Simulation summary

PBEsol predicts that AlBN2 [R3m, #160] (+1% uniaxial strain along [0001]) has a volume of 8.3 Å³/atom. r2SCAN+rVV10 gives NaBaScH6 [P-6, #174] an energy of formation of -0.50 eV/atom. r2SCAN gives Sr3Ir4In4 [I-43m] a calculated band gap of 0.00 eV. PBEsol predicts that AlB2-type ScB2 [P6/mmm] (+4.5% shear strain between [11-20] and [0001]) has a density of states within about 0.2 eV of the Fermi level of 0.308 states/eV per atom, a mean Fermi velocity of 6.046 10⁵ m/s, a Drude plasma energy (mean over directions) of 5.659 eV, a resistivity times mean free path, ρλ (mean over directions) of 9.681 10⁻¹⁶ Ω m², an energy relative to the unstrained cell of 12.05 meV/atom and a shear stress of 8.796 GPa. PBE predicts that LaPtSb [P63/mmc, #194] has a density of 9.80 g/cm³, an energy above competing phases of 7 meV/atom, a cohesive energy of 5.33 eV/atom and a states at Fermi level of 0.30 per eV per atom. r2SCAN predicts that CsBa2PtAg4(0001) [R-3m, #166] (another cut) has a surface energy of 0.41 J/m2. strained cells' levels (r2SCAN, without spin-orbit coupling) gives Th3P4-type Th3As4 (temperature: 600, bands: hse06, carriers: holes, doping: 19) a holes' deformation potential of 2.9 eV. As measured, Ca3Al2P4 (C2/c) has a density of 2.474 g/cm³ (monoclinic, 200 K, calculated from X-ray cell). r2SCAN predicts that Ca3Al2P4 [C2/c, #15] has a density of 2.47 g/cm³, an energy above competing phases of -35 meV/atom and a cohesive energy of 4.19 eV/atom. PBE+D3(BJ) predicts that a 2D form of PdTiMoSe6 [Cm, #8] (2 layers) has a cleavage energy of 0.60 J/m2. PBE gives GaAlPSb(11-20) [R3m, #160] (4.1 Å film) a surface electron affinity of 3.68 eV. r2SCAN predicts that Lu3AuO [Pm-3m] has an energy of formation of -1.57 eV/atom. r2SCAN+D4 predicts that Pt2C2O2Cl3 [Cm, #8] has a density of 5.16 g/cm³ and an energy above competing phases of 125 meV/atom. r2SCAN+U predicts that ScCr2ZrF12 [P1, #1] has a largest atomic moment of 3.08 μB, a magnetisation of 0.35 T and a lead of parallel spins over the best other order of 3 meV per magnetic atom. r2SCAN+rVV10 gives ZnIBr [P3m1, #156] a density of 4.78 g/cm³, an energy above competing phases of 210 meV/atom and a cohesive energy of 2.17 eV/atom. r2SCAN gives SrMn4Bi3Te2 [P-6m2] (remark: the magnetic order is undecided) a largest atomic moment of 4.38 μB, a magnetisation of 0.73 T, a size of the spin polarisation at Fermi level of 38 % and a lead of parallel spins over the best other order of 0.0 meV per magnetic atom. HSE06 predicts that ZnMoTeO6 [P21212, #18] has an energy of formation of -1.52 eV/atom. In experiments on CdTe (F-43m), the shear modulus is 14.2 GPa, the Young's modulus is 36.52 GPa (cubic), the C11 is 53.3 GPa (cubic, single crystal, 300 K, ultrasonic or resonance frequency), the C12 is 36.5 GPa (zinc blende) and the C44 is 20.4 GPa (cubic). PBEsol gives zinc-blende CdTe [F-43m] a shear modulus (Hill average) of 14.08 GPa, a Young's modulus (Hill average) of 37.98 GPa, an elastic constant C11 of 53.17 GPa, an elastic constant C12 of 36.12 GPa and an elastic constant C44 of 19.71 GPa. r2SCAN gives CaBe2As2 [P-3m1, #164] a density of 3.92 g/cm³, an energy above competing phases of -112 meV/atom and a cohesive energy of 3.84 eV/atom. LDA gives SrPt2 [Fd-3m, #227] a density of states within about 0.2 eV of the Fermi level of 0.659 states/eV per atom. r2SCAN+U gives LiMn15O32 [Fmmm, #69] a bulk modulus of 217 GPa. a learned potential, quasi-harmonic to first order, on a structure that the potential relaxed and DFT didn't gives Y3Tc [Pnma, #62] a mean linear thermal expansion at 300 K by a learned potential of 8.7 10⁻⁶/K, a mean linear thermal expansion from 300 to 1000 K by a learned potential of 8.9 10⁻⁶/K, a mean Grüneisen parameter at 300 K by a learned potential of 1.08, a thermal pressure coefficient at 300 K by a learned potential of 1.62 MPa/K, a thermal expansion along a at 300 K by a learned potential of 13.8 10⁻⁶/K and a thermal expansion along b at 300 K by a learned potential of 13.8 10⁻⁶/K. r2SCAN+rVV10 predicts that K2Na6Ni3Ga4 [P-3m1, #164] has a density of 2.46 g/cm³, an energy above competing phases of 51 meV/atom, a cohesive energy of 2.52 eV/atom and a states at Fermi level of 0.47 per eV per atom. rVV10 predicts that a 2D form of β-magnesium dichloride (1 layer) has a cleavage energy of 0.22 J/m2. GW (G₀W₀@PBE) gives ZnSiN2 (zinc silicon nitride) [R3m, #160] (+1.5% biaxial strain in the (0001) plane) a calculated band gap of 1.75 eV. PBEsol gives Sr2MgZnF8 [P4/mmm, #123] (2 + 2 superlattice) a volume of 13.0 Å³/atom. r2SCAN+rVV10 predicts that Cd2MnI6 [P-31m, #162] has a density of 5.47 g/cm³ and a cohesive energy of 2.39 eV/atom. r2SCAN+rVV10 predicts that CsPbAs [Imm2] has a volume of 37.8 Å³/atom. r2SCAN+rVV10 predicts that La2BiI2 [R-3m, #166] has an exfoliation energy of 12.0 meV/Å². DD-r2SCANH with spin-orbit coupling predicts that spinel cadmium aluminate [Fd-3m, #227] has an excess of the least direct gap over the band gap by DD-r2SCANH of 0.00 eV. r2SCAN predicts that Os8In2P [P4/mmm, #123] has a bulk modulus of 267 GPa. r2SCAN+U predicts that Mn2GeO6 [Cmmm, #65] has a largest atomic moment of 2.54 μB, a magnetisation of 0.00 T and a lead of parallel spins over the best other order of -24 meV per magnetic atom. HSE06 gives LiAcTe2 [R-3m] a calculated band gap of 1.86 eV.